First-principles data

orthorhombic Pd$_{2}$Ta (Immm); PET-OMAD-S (machine-learned potential); lowest q = 0 optical phonon frequency ν$_{opt}$ (minus sign if imaginary): 116.0 1/cm; average linear thermal expansion coefficient at 300 K: 9.394 ppm/K; average Grüneisen parameter at 300 K: 2.320; isobaric heat capacity C$_{p}$ at T = 300 K: 73.17 J/(mol K); entropy at 298.15 K: 108.21 J/(mol K)
perovskite-type BLuRh$_{3}$; GGA-PBEsol; lowest q = 0 optical phonon frequency ν$_{opt}$ (minus sign if imaginary): 114.3 1/cm; average linear thermal expansion coefficient at 300 K: 7.350 ppm/K; average Grüneisen parameter at 300 K: 1.788; isobaric heat capacity C$_{p}$ at T = 300 K: 111.30 J/(mol K); entropy at 298.15 K: 150.20 J/(mol K)
cubic VZn$_{3}$ (Pm-3m), at 4 GPa; PET-OMAD-S (machine-learned potential); lowest q = 0 optical phonon frequency ν$_{opt}$ (minus sign if imaginary): 167.6 1/cm; average linear thermal expansion coefficient at 300 K: 11.24 ppm/K; average Grüneisen parameter at 300 K: 1.606; isobaric heat capacity C$_{p}$ at T = 300 K: 94.28 J/(mol K); entropy at 298.15 K: 118.88 J/(mol K)
trigonal N$_{2}$SrZn$_{2}$ (P-3m1); PET-OMAD-S (machine-learned potential); lowest q = 0 optical phonon frequency ν$_{opt}$ (minus sign if imaginary): 130.9 1/cm; average linear thermal expansion coefficient at 300 K: 10.10 ppm/K; linear thermal expansivity normal to the c-axis at 300 K: 9.571 ppm/K; linear thermal expansion coefficient parallel to the c axis at 300 K: 11.16 ppm/K; average Grüneisen parameter at 300 K: 1.348; isobaric heat capacity C$_{p}$ at T = 300 K: 108.60 J/(mol K)
MnP-type PdSi (Pnma); GGA-PBEsol; lowest q = 0 optical phonon frequency ν$_{opt}$ (minus sign if imaginary): 95.80 1/cm; average linear thermal expansion coefficient at 300 K: 8.828 ppm/K; average Grüneisen parameter at 300 K: 1.741; isobaric heat capacity C$_{p}$ at T = 300 K: 46.16 J/(mol K); entropy at 298.15 K: 57.42 J/(mol K); vs measured: linear thermal expansion coefficient = 16 10⁻⁶/K
hexagonal YZn$_{5}$ (P6/mmm); GGA-PBEsol; lowest q = 0 optical phonon frequency ν$_{opt}$ (minus sign if imaginary): 61.86 1/cm; average linear thermal expansion coefficient at 300 K: 17.05 ppm/K; linear thermal expansivity normal to the c-axis at 300 K: 16.45 ppm/K; linear thermal expansion coefficient parallel to the c axis at 300 K: 18.24 ppm/K; average Grüneisen parameter at 300 K: 1.936; isobaric heat capacity C$_{p}$ at T = 300 K: 148.98 J/(mol K)
BaPd (Cmcm); GGA-PBEsol; lowest q = 0 optical phonon frequency ν$_{opt}$ (minus sign if imaginary): 64.32 1/cm; average linear thermal expansion coefficient at 300 K: 15.88 ppm/K; average Grüneisen parameter at 300 K: 1.206; isobaric heat capacity C$_{p}$ at T = 300 K: 50.12 J/(mol K); entropy at 298.15 K: 103.10 J/(mol K)
cubic IrNb$_{3}$ (Pm-3n); PET-OMAD-S (machine-learned potential); lowest q = 0 optical phonon frequency ν$_{opt}$ (minus sign if imaginary): 107.9 1/cm; average linear thermal expansion coefficient at 300 K: 6.408 ppm/K; average Grüneisen parameter at 300 K: 1.666; isobaric heat capacity C$_{p}$ at T = 300 K: 96.56 J/(mol K); entropy at 298.15 K: 143.04 J/(mol K)
GeSiC2 (P-4m2); GGA-PBEsol; lowest q = 0 optical phonon frequency ν$_{opt}$ (minus sign if imaginary): 282.2 1/cm; average linear thermal expansion coefficient at 300 K: 2.844 ppm/K; linear thermal expansivity normal to the c-axis at 300 K: 2.794 ppm/K; linear thermal expansion coefficient parallel to the c axis at 300 K: 2.945 ppm/K; average Grüneisen parameter at 300 K: 0.769; isobaric heat capacity C$_{p}$ at T = 300 K: 60.48 J/(mol K)
orthorhombic SiSr (Cmcm); GGA-PBEsol; lowest q = 0 optical phonon frequency ν$_{opt}$ (minus sign if imaginary): 110.0 1/cm; average linear thermal expansion coefficient at 300 K: 13.33 ppm/K; average Grüneisen parameter at 300 K: 1.284; isobaric heat capacity C$_{p}$ at T = 300 K: 48.06 J/(mol K); entropy at 298.15 K: 67.90 J/(mol K)
hexagonal delafossite CuO$_{2}$Sc; GGA-PBEsol; lowest q = 0 optical phonon frequency ν$_{opt}$ (minus sign if imaginary): 51.87 1/cm; average linear thermal expansion coefficient at 300 K: 2.443 ppm/K; linear thermal expansivity normal to the c-axis at 300 K: 5.619 ppm/K; linear thermal expansion coefficient parallel to the c axis at 300 K: -3.910 ppm/K; average Grüneisen parameter at 300 K: 0.397; isobaric heat capacity C$_{p}$ at T = 300 K: 78.76 J/(mol K)
L12 Cu$_{3}$Pt, at 1.5 GPa; PET-OMAD-S (machine-learned potential); lowest q = 0 optical phonon frequency ν$_{opt}$ (minus sign if imaginary): 136.7 1/cm; average linear thermal expansion coefficient at 300 K: 12.57 ppm/K; average Grüneisen parameter at 300 K: 2.224; isobaric heat capacity C$_{p}$ at T = 300 K: 97.08 J/(mol K); entropy at 298.15 K: 137.92 J/(mol K)
orthorhombic MoNb (Cmme); GGA-PBEsol; lowest q = 0 optical phonon frequency ν$_{opt}$ (minus sign if imaginary): 108.4 1/cm; average linear thermal expansion coefficient at 300 K: 5.709 ppm/K; average Grüneisen parameter at 300 K: 1.627; isobaric heat capacity C$_{p}$ at T = 300 K: 47.74 J/(mol K); entropy at 298.15 K: 58.90 J/(mol K)
tetragonal AlGaN$_{2}$ (P-4m2); PET-OMAD-S (machine-learned potential); lowest q = 0 optical phonon frequency ν$_{opt}$ (minus sign if imaginary): 156.0 1/cm; average linear thermal expansion coefficient at 300 K: 3.529 ppm/K; average Grüneisen parameter at 300 K: 0.783; isobaric heat capacity C$_{p}$ at T = 300 K: 66.88 J/(mol K); entropy at 298.15 K: 54.72 J/(mol K)
LaPd (Cmcm); GGA-PBEsol; lowest q = 0 optical phonon frequency ν$_{opt}$ (minus sign if imaginary): 67.85 1/cm; average linear thermal expansion coefficient at 300 K: 11.88 ppm/K; average Grüneisen parameter at 300 K: 1.575; isobaric heat capacity C$_{p}$ at T = 300 K: 50.98 J/(mol K); entropy at 298.15 K: 96.86 J/(mol K)
delafossite CuInO$_{2}$, at 3 GPa; GGA-PBEsol; lowest q = 0 optical phonon frequency ν$_{opt}$ (minus sign if imaginary): 124.3 1/cm; average linear thermal expansion coefficient at 300 K: 3.117 ppm/K; average Grüneisen parameter at 300 K: 0.528; isobaric heat capacity C$_{p}$ at T = 300 K: 79.92 J/(mol K); entropy at 298.15 K: 95.84 J/(mol K)